Compound	Space group	Method	E_surf for the lowest-energy termination of the most easily formed face [J m-2]	Work function of the most stable termination of the lowest-energy surface [eV]
TaTeS	P2/m	r2SCAN meta-GGA	0.06	4.61
YCBr	C2/m	r2SCAN+rVV10	0.12	4.51
Y₅PS₄	I4/m	r2SCAN+rVV10	0.91	2.36